DFT results

| crystal | symmetry | theory | result |
|---|---|---|---|
| Ba2 Ca1 O3 | No. 164 | r2SCAN | cell volume V (6 atoms) 111.7 Å³ |
| Cu2 S2 Se2 Sn1 Zn1 | No. 5 | PET-OMAD-S (machine-learned potential) | unit cell volume 335.0 Å³; number of atoms in the cell 16 |
| Ba1 Pd1 Pt1 Sb2 | No. 139 | r2SCAN+rVV10 | cell volume (Z = 4) 486.2 Å³ |
| ordered Ge<sub>0.25</sub>Si<sub>0.75</sub>C | No. 186 | r2SCAN+rVV10 | unit cell volume 341.4 Å³; number of atoms in the cell 32 |
| Mo4 Se5 Te3 | No. 156 | optB88-vdW | unit cell volume 280.0 Å³; number of formula units Z 1 |
| Cu4 Ge4 Y3 | No. 71 | r2SCAN | cell volume V 384.8 Å³; number of atoms in the cell 22; volume per atom 17.49 Å³ |
| LaH2I3 | C2/m | r2SCAN+rVV10 | unit cell volume (Z = 4) 878.4 Å³ |
| V3Al4 | Immm | MS-PBEl | unit cell volume 203.9 Å³; number of atoms in the cell 14; volume per atom 14.56 Å³ |
| ordered AgGaSe<sub>0.5</sub>Te<sub>1.5</sub> | No. 5 | PBEsol | cell volume 453.8 Å³; number of atoms in the cell 16 |
| HfCoGe | Pnma | MACE-MPA-0 (machine-learned potential) | unit cell volume (12 atoms) 183.9 Å³ |
| Al5 As2 Sb3 | No. 8 | SevenNet-0 (machine-learned potential) | unit cell volume 544.3 Å³; number of formula units Z 2 |
| Nb4VRu3 | Cmmm | r2SCAN | unit cell volume (Z = 2) 250.9 Å³ |
| delta-HAlO<sub>2</sub> | No. 31 | PET-OMat-S+D3(BJ) (machine-learned potential) | unit cell volume 56.90 Å³; number of formula units Z 2 |
| Mn1 Si5 Th3 | No. 43 | r2SCAN | unit cell volume 1482 Å³; number of formula units Z 8 |
| PbF2 | Fm-3m | LDA | unit-cell volume (Z = 4) 195.7 Å³ |
| cubic aluminum antimonide | - | revTPSS | cell volume V 236.1 Å³; number of formula units Z 4 |
| ordered In<sub>0.4</sub>Al<sub>0.6</sub>As<sub>0.6</sub>Sb<sub>0.4</sub> | No. 44 | PET-MAD-S 1.6 (machine-learned potential) | cell volume V (20 atoms) 549.7 Å³ |
| Al7 Mg2 O1 | No. 166 | r2SCAN | cell volume (hexagonal axes) 459.6 Å³; number of formula units Z 3; volume per atom 15.32 Å³ |
| Ba1 O9 Sn2 Sr2 Ti1 | No. 156 | MACE-MPA-0 (machine-learned potential) | volume of the conventional unit cell 203.1 Å³; number of formula units Z 1; volume per atom 13.54 Å³ |
| Cd2CuP2O8 | P-1 | HSE06 | volume of the conventional unit cell (13 atoms) 166.9 Å³ |
| B2 PdMg | - | MACE-MPA-0 (machine-learned potential) | cell volume 32.14 Å³; number of formula units Z 1; volume per atom 16.07 Å³ |
| In1 K1 S2 | No. 15 | vdW-DF-cx | unit cell volume 1788 Å³; number of formula units Z 16 |
| Ba3 Fe1 O7 Sb1 | No. 107 | r2SCAN+U | volume of the unit cell 362.6 Å³; number of atoms in the cell 24; volume per atom 15.11 Å³ |
| Al1 B1 Ga2 P4 | No. 160 | rMS-RPBEl | unit cell volume (hexagonal axes) 443.1 Å³; number of formula units Z 3 |
| Al3 Ba1 Fe2 | No. 63 | r2SCAN | cell volume V 468.2 Å³; number of formula units Z 4 |
| Cu1 O6 Ti1 Y2 | No. 11 | r2SCAN+U | unit-cell volume (Z = 2) 252.0 Å³; volume per atom 12.60 Å³ |
| Li1 Mo3 N4 | No. 194 | r2SCAN | unit cell volume (Z = 2) 155.5 Å³ |
| magnesium molybdate (MgMoO<sub>4</sub>) | No. 63 | PBEsol | volume of the conventional unit cell 314.0 Å³; number of formula units Z 4 |
| ordered Na<sub>0.5</sub>Li<sub>0.5</sub>I<sub>3</sub>O<sub>8</sub> | No. 81 | PET-OMat-S (machine-learned potential) | volume of the conventional unit cell (24 atoms) 391.5 Å³ |
| At1 Cl2 Li3 | No. 44 | PET-MAD-S 1.6 (machine-learned potential) | unit-cell volume 298.1 Å³; number of atoms in the cell 12 |
| Ba1 Cu1 Si2 | No. 63 | PET-OMat-S (machine-learned potential) | volume of the conventional unit cell 343.0 Å³; number of formula units Z 4 |
| rock-salt InSb | Fm-3m | SevenNet-0 (machine-learned potential) | volume of the conventional unit cell (8 atoms) 230.8 Å³ |